First-principles data

Calculations on p-type carriers in davidlloydite (Zn3(AsO4)2·4H2O) with r²SCAN with spin–orbit coupling (remark: The holes are so heavy that they may hop rather than move in bands, which the calculation assumes) yield a thermoelectric power (TEP) at 300 K with doping of 1e+18 per cubic centimetre of 767 μV/K, a thermoelectric power (TEP) at 300 K with doping of 1e+19 per cubic centimetre of 569 μV/K, a thermoelectric power (TEP) at 300 K with doping of 1e+20 per cubic centimetre of 371 μV/K and a thermoelectric power (TEP) at 300 K with doping of 1e+21 per cubic centimetre of 175 μV/K.
With HSE06 with spin–orbit coupling, we obtain for p-type carriers in rhombohedral MgCaTe2 (R-3m, No. 166) a thermoelectric power (TEP) at 300 K with doping of 1e+18 per cubic centimetre of 443 μV/K, a thermoelectric power (TEP) at 300 K with doping of 1e+19 per cubic centimetre of 258 μV/K, a thermoelectric power (TEP) at 300 K with doping of 1e+20 per cubic centimetre of 116 μV/K and a thermoelectric power (TEP) at 300 K with doping of 1e+21 per cubic centimetre of 30 μV/K.
With r²SCAN with spin–orbit coupling, we obtain for p-type carriers in defect chalcopyrite Al2HgSe4 a thermoelectric power (TEP) at 300 K with doping of 1e+18 per cubic centimetre of 616 μV/K, a thermoelectric power (TEP) at 300 K with doping of 1e+19 per cubic centimetre of 423 μV/K, a thermoelectric power (TEP) at 300 K with doping of 1e+20 per cubic centimetre of 256 μV/K and a thermoelectric power (TEP) at 300 K with doping of 1e+21 per cubic centimetre of 122 μV/K.
With HSE06 with spin–orbit coupling, we obtain for electrons in SrGaAlSe4 (P4/nbm) a thermoelectric power (TEP) at 300 K with doping of 1e+18 per cubic centimetre of -357 μV/K, a thermoelectric power (TEP) at 300 K with doping of 1e+19 per cubic centimetre of -171 μV/K and a thermoelectric power (TEP) at 300 K with doping of 1e+20 per cubic centimetre of -51 μV/K.